Computed values

We ran anisotropic Eliashberg theory in PBEsol on B2 YbTl and found that its critical temperature within the anisotropic Migdal–Eliashberg formalism is 0.0 K.